Computed values

When tetragonal cesium gallium fluoride (CsGaF4) (I41/a) is calculated with r2SCAN, the unit-cell volume is 486.0 Å³ and the number of atoms in the cell is 24. When hexagonal intermetallic SrLi6Zn4 (P-6m2) is calculated with PBEsol, the unit-cell volume (11 atoms) is 207.4 Å³ and the volume per atom is 18.85 Å³. We ran PBEsol on monoclinic As1 B1 Ba1 S4 (C2/m) and found that its unit-cell volume (Z = 4) is 682.4 Å³. When ScBi2Se4 (R-3m) is calculated with rVV10, the unit-cell volume (hexagonal axes) is 578.5 Å³ and the number of formula units Z is 3. We ran PET-OMat-S (machine-learned potential) on orthorhombic Pb8 S1 Se5 Te2 (F222) and found that its unit-cell volume is 1984 Å³ and its number of formula units Z is 4. When tetragonal B2 C1 Er1 Ni2 (I4/mmm) is calculated with PBEsol, the unit-cell volume is 125.5 Å³ and the number of formula units Z is 2. When monoclinic yttrium scandium zirconium arsenide (YSc2ZrAs4) (P2/m) is calculated with r2SCAN, the unit-cell volume is 170.9 Å³ and the number of atoms in the cell is 8. When monoclinic Ca2 Hf1 P3 Sb1 Zr1 (Pm) is calculated with HSE06, the unit-cell volume is 181.6 Å³, the number of atoms in the cell is 8 and the volume per atom is 22.70 Å³. We ran PBEsol on triclinic aluminum indium gallium oxide (Al5InGa6O18) (P1) and found that its unit-cell volume (Z = 1) is 399.0 Å³. We ran r2SCAN on cubic Ba2 O6 P1 Sb1 (Fm-3m) and found that its unit-cell volume is 530.1 Å³, its number of atoms in the cell is 40 and its volume per atom is 13.25 Å³. We ran PET-MAD-S 1.6 (machine-learned potential) on Nb2Se8I (I422) and found that its unit-cell volume (44 atoms) is 1229 Å³ and its volume per atom is 27.94 Å³. When cubic intermetallic MnNi7 (Im-3m) is calculated with r2SCAN, the unit-cell volume is 175.2 Å³ and the number of formula units Z is 2. When triclinic yttrium copper selenide (Y3CuSe6) (P-1) is calculated with r2SCAN+D3(BJ)-ATM, the unit-cell volume (10 atoms) is 248.6 Å³ and the volume per atom is 24.86 Å³. We ran MS-PBEl on trigonal intermetallic Mg2YLu2In (P3m1) and found that its unit-cell volume is 154.4 Å³ and its number of formula units Z is 1. We ran r2SCAN+U on monoclinic bismuth copper niobium oxide (Bi7Cu16NbO32) (C2) and found that its unit-cell volume is 1272 Å³, its number of formula units Z is 2 and its volume per atom is 11.36 Å³. We ran rVV10 on rhombohedral C4 F6 (R-3m) and found that its unit-cell volume (hexagonal axes, Z = 3) is 399.2 Å³. When Ca7Bi3O2 (I4/mmm) is calculated with r2SCAN+rVV10, the unit-cell volume (Z = 2) is 594.0 Å³. When monoclinic hafnium zirconium niobium nitride (Hf2ZrNbN4) (P2/m) is calculated with r2SCAN, the unit-cell volume is 92.24 Å³ and the number of formula units Z is 1. When K3AuGe4 (Pmmn) is calculated with PBEsol, the unit-cell volume (Z = 2) is 475.1 Å³. We ran r2SCAN on tetragonal potassium gallium telluride (KGaTe2) (I-42d) and found that its unit-cell volume is 582.5 Å³, its number of atoms in the cell is 16 and its volume per atom is 36.41 Å³. We ran PBEsol on tetragonal zirconium titanium selenide (Zr3TiSe8) (I-42m) and found that its unit-cell volume (24 atoms) is 554.4 Å³. We ran LDA on cubic barium gold phosphide (Ba2AuP) (Fm-3m) and found that its unit-cell volume is 454.1 Å³, its number of formula units Z is 4 and its volume per atom is 28.38 Å³. We ran r2SCAN+rVV10 on tetragonal Ca1 In1 Li1 Mg1 Te4 (I-4) and found that its unit-cell volume (16 atoms) is 572.5 Å³. When orthorhombic intermetallic HfBi3 (Cmcm) is calculated with PET-OMat-S (machine-learned potential), the unit-cell volume (Z = 4) is 456.9 Å³.